Computed values

tetragonal Ta₃Nb₄W in No. 123 by DFT (r2SCAN) → unscreened intraband plasma energy 8.17 eV, position of the lowest plasmon resonance 11.63 eV, −Re(ε)/Im(ε) at a wavelength of 633 nm 0.03, solar absorptivity of the opaque material 32 %, luminous transmittance T_lum for a 10 nm thin film 25 %, energy width ΔE of the hyperbolic window 0.00 eV
orthorhombic Rh₃CuZn₄ in No. 63 by DFT-PBEsol → heat of formation -0.36 eV atom⁻¹
CdSb2S3Br2 in C2/m by r2SCAN+rVV10 → heat of formation -0.59 eV atom⁻¹
La2Pt3SnSi4 in P-4m2 by DFT (r2SCAN) → per-atom electron population of the occupied Sn(5s) states 1.2, Sn 5s-band center vs. EF (occupied states) -8.44 eV, per-atom electron population of the occupied Sn(5p) states 2.5, Sn 5p-band center vs. EF (occupied states) -4.72 eV, per-atom electron population of the occupied Si(3p) states 2.7, Si 3p-band center vs. EF (occupied states) -3.97 eV
rhombohedral Rb₄NpPu₃Te₈ in No. 166 by r2SCAN+rVV10 → m*_DOS (electrons) 14 mₑ, effective conduction band density of states (300 K) 1.4e+21 per cm³, ΔE to next CB (same spin) 0.00 eV, energy separation to the opposite-spin conduction band minimum 1.09 eV, effective hole mass 1.2 mₑ, hole DOS mass mdh 0.94 mₑ
Sc3MgGa in Cmcm by DFT (r2SCAN) → elastic stiffness C44 71.1 GPa, elastic stiffness C55 28.2 GPa, elastic stiffness C66 69.7 GPa
hexagonal Ti₆CoBi₂ in No. 189 by DFT (r2SCAN) → per-atom electron population of the occupied Ti(3d) states 3.0, Ti 3d-band center vs. EF (occupied states) -1.44 eV, per-atom electron population of the occupied Co(3d) states 7.8, Co 3d-band center vs. EF (occupied states) -2.25 eV, per-atom electron population of the occupied Bi(6s) states 1.6, Bi 6s-band center vs. EF (occupied states) -11.96 eV
Sb2(SO4)3 in R-3 by DFT (r2SCAN) → mean Bader effective charge QB of Sb 2.23 e, mean Bader effective charge QB of S 4.09 e, mean Bader effective charge QB of O -1.39 e